First-principles data

orthorhombic Sr$_2$Ge(010)/cubic SiC$_2$N$_4$(111)
functional: r2SCAN+rVV10
shortest film–substrate distance: 2.29 angstrom
interface dipole (ID): -0.636 eV

rutile RuO$_2$(110)/zircon-type ZrSiO$_4$(100)
functional: r2SCAN+rVV10
shortest film–substrate distance: 2.18 angstrom
interface dipole (ID): -0.284 eV